First-principles data

- Au8Al2Ge in C2/m: r2SCAN bulk modulus B0 118 GPa
- ordered Hf1.5Zr0.5SnC in P3m1: r2SCAN bulk modulus B0 145 GPa
- Cs2TlInO4 in P2/m: PBEsol bulk modulus B0 86 GPa
- ordered LaHf0.75Zr0.25Ge in C2/m: MACE-MPA-0 (machine-learned potential) bulk modulus B0 56 GPa
- Ca2ZrSnN4 in P2/m: r2SCAN bulk modulus B0 163 GPa
- PbGdFeTiO6 in P21: r2SCAN bulk modulus B0 152 GPa
- Ca3Zn2Ga3 in Cmcm: r2SCAN bulk modulus B0 51 GPa
- CaRhPdGe2 in I-4m2: HSE06 bulk modulus B0 104 GPa
- C20H8CoN6S8 in P-1: r2SCAN+rVV10 bulk modulus B0 13 GPa
- Sc4RhAgGa2 in R-3m: r2SCAN bulk modulus B0 100 GPa
- Sr4InGe3 in Pmm2: r2SCAN bulk modulus B0 39 GPa
- Nb2Mn3Ir in P63/mmc: r2SCAN bulk modulus B0 164 GPa
- VSi2N4 in P63/mmc: r2SCAN bulk modulus B0 104 GPa
- Pt6Ga5Al in P-62m: r2SCAN bulk modulus B0 158 GPa
- YZrCo2Al in Imm2: r2SCAN bulk modulus B0 107 GPa
- BaNi3(P2O7)2 in P21/c: r2SCAN+U bulk modulus B0 98 GPa